Calculated properties

Q: What does r²SCAN give for MoPb3O8 (Immm)?
A: The cell volume V (24 atoms) is 340.2 Å³.

Q: What does r2SCAN+U give for Ag2NiTeO6 (Imma)?
A: The unit-cell volume is 498.4 Å³ and the number of atoms in the cell is 40.

Task: estimate the r2SCANh result for As16 Be16 N1 P15 Si16 (P1).
Answer: cell volume 1109 Å³, number of formula units Z 1 and volume per atom 17.33 Å³

Task: estimate the HSE result for Ca2 Ni1 Rh3 (R-3m).
Answer: conventional cell volume (hexagonal axes) 304.1 Å³, number of atoms in the cell 18 and volume per atom 16.89 Å³

Q: What does GGA-PBE give for ordered Al0.5In0.5N (Cm)?
A: The unit cell volume is 210.4 Å³ and the number of atoms in the cell is 16.

Q: What does GGA-PBE give for Ca2HfSnO6 (P4/mmm)?
A: The cell volume is 136.4 Å³ and the number of formula units Z is 1.

Q: What does r2SCAN+rVV10 give for Bi2 Se1 Si2 (P-3)?
A: The unit-cell volume is 2221 Å³ and the number of atoms in the cell is 80.

Task: estimate the r2SCAN+rVV10 result for Rb1 S6 Tl3 U2 (C2/m).
Answer: cell volume (Z = 2) 682.1 Å³ and volume per atom 28.42 Å³

Task: estimate the r²SCAN result for In1 Sb2 Zr1 (Amm2).
Answer: conventional cell volume 201.1 Å³, number of formula units Z 2 and volume per atom 25.13 Å³

Q: What does PBE+U give for Gd2Ru4Ge5 (Cmcm)?
A: The volume of the conventional unit cell is 851.8 Å³ and the number of atoms in the cell is 44.

Q: What does SevenNet-l3i5 (machine-learned potential) give for phase V sodium sulfate?
A: The conventional cell volume is 736.3 Å³, the number of formula units Z is 8 and the volume per atom is 13.15 Å³.

Task: estimate the SevenNet-l3i5 (machine-learned potential) result for Co2 Ni1 Sc4 Zn1 (R-3m).
Answer: unit cell volume (hexagonal axes) 391.3 Å³ and number of atoms in the cell 24